First-principles data

formula & space group & case & theory & remark & result \\
\hline
SrMnGa$_{2}$O$_{6}$ & P2$_{1}$/c, #14 & - & r2SCAN+U & - & energy of formation -2.34 eV per atom \\
BaCaBeSb$_{2}$ & Cmc2$_{1}$, #36 & - & r2SCANh+SOC & - & volume 30.1 Å³ per atom \\
Mg$_{2}$SiO$_{4}$ (dimagnesium silicate) & P$\bar{3}$m1, #164 & excess electron self-trapped as a small polaron & DFT-r2SCAN & no self-trapped carrier was found & trapping energy 0.00 eV \\
MgBeSn$_{2}$As$_{4}$ & I$\bar{4}$, #82 & - & PET-OMAD-S (machine-learned potential) & without LO-TO splitting & top optical phonon 494 cm⁻¹ \\
C$_{4}$H$_{14}$N$_{2}$O$_{6}$P$_{2}$Zn$_{2}$ & P2$_{1}$/c, #14 & - & r2SCAN+rVV10 & - & bulk modulus 24 GPa \\
Ba8GaGe2 & C2/m & - & DFT-r2SCAN & - & elastic constant (C46) -1.4 GPa \\
AuPS$_{2}$ & Pm, #6 & - & r2SCAN+rVV10 & - & bulk modulus 32 GPa \\
SrCa$_{2}$Zn$_{3}$ & P4/mmm, #123 & - & PET-OMAD-S (machine-learned potential) & - & lowest optical phonon at the zone centre (negative if imaginary) 73.89 cm⁻¹ \\
CsAsF$_{4}$ (cesium tetrafluoroarsenite) & P2$_{1}$, #4 & - & DFT-r2SCAN & - & energy above hull 0.0 meV/atom; cohesive energy 3.76 eV/atom; density 3.76 g/cm³ \\
HfZrMoN3 & P-6m2 & Ti substituting for Zr (site 1 of 2), 1 in 8 & DFT-HSE06 & - & density of states within about 0.4 eV of the Fermi level 0.416 states/eV per atom \\
Sc$_{2}$Mo & Cmme, #67 & - & DFT-r2SCAN & - & largest atomic moment 1.02 μB; magnetisation 0.00 T; size of the spin polarisation at Fermi level 0.00 %; lead of parallel spins over the best other order -31 meV per magnetic atom \\
TiN(110) contact to monolayer antimonene & - & - & r2SCAN+rVV10 with HSE06 band edges & the sheet didn't stay whole; this method failed a lab check: a barrier's change between two contacts, against spectra & electron barrier 0.750 eV; hole barrier 0.719 eV \\
Nd7MnBr12 & R-3 & - & r2SCAN+rVV10 & - & field gradient Vzz (Mn) 1.26 ×10²¹ V/m²; field gradient's asymmetry (Mn) 0.00; quadrupole coupling size (Mn) 10.0 MHz; highest NQR line (Mn) 3.01 MHz \\
Na$_{3}$Mo(PO$_{4}$)$_{2}$ & P$\bar{3}$m1, #164 & - & r2SCAN+U & - & energy above hull 24 meV/atom; density 3.51 g/cm³ \\
Nb4RhPt3 & P4/mmm & - & DFT-r2SCAN & - & states at the Fermi level 0.66 per eV per atom \\
Hf$_{2}$ZrInC & P4/mmm, #123 & - & DFT-r2SCAN & - & unscreened plasma energy of free electrons 3.38 eV; least unscreened plasma energy over polarisations 3.24 eV; lowest plasmon 9.24 eV; sunlight absorbed by an opaque piece 52 %; daylight through a 10 nm film 24 %; width of hyperbolic range 0.00 eV \\
Fe$_{6}$CoGe & P4/mmm, #123 & - & DFT-r2SCAN & - & bulk modulus 165 GPa \\
Pt$_{7}$Sb & Fm$\bar{3}$m, #225 & - & DFT-r2SCAN & - & shear modulus 33 GPa; Young's modulus 95 GPa \\
Li$_{2}$MnCrO$_{4}$ & C2/c, #15 & - & r2SCAN+U & - & mean electron mass 3.50 electron masses \\
V$_{5}$WCr$_{4}$ & P4/mmm, #123 & - & DFT-r2SCAN & - & log moment slope with log volume 4.65; hydrostatic bulk modulus 148 GPa \\
Sc$_{4}$NiRu$_{2}$Zn & R$\bar{3}$m, #166 & - & DFT-r2SCAN & - & electrons per atom (filled shells, Sc 3d) 1.9; band centre from the Fermi level (filled shells, Sc 3d) -2.02 eV; electrons per atom (filled shells, Ni 3d) 8.9; band centre from the Fermi level (filled shells, Ni 3d) -2.03 eV; electrons per atom (filled shells, Ru 4d) 7.6; band centre from the Fermi level (filled shells, Ru 4d) -2.09 eV \\
natisite-type Li$_{2}$TiGeO$_{5}$ & - & - & DFT-HSE06 & - & calculated least direct gap 5.84 eV \\
BaCO$_{3}$(101) [Pnma] on Rb$_{2}$PtC$_{2}$(10$\bar{1}$0) [P$\bar{3}$m1] & - & - & r2SCAN+rVV10 & - & work of separation 0.60 J/m²; shortest distance across 2.77 Å; interface dipole 1.22 eV \\
chalcopyrite zinc silicon diphosphide & - & Si vacancy & r2SCAN with HSE06 band edges & further charges may be stable & transition level above valence band (+2/+1) 0.46 eV; transition level below conduction band (+2/+1) 1.52 eV; transition level above valence band (+1/0) 0.84 eV; transition level below conduction band (+1/0) 1.14 eV; transition level above valence band (0/-3) 1.76 eV; transition level below conduction band (0/-3) 0.23 eV \\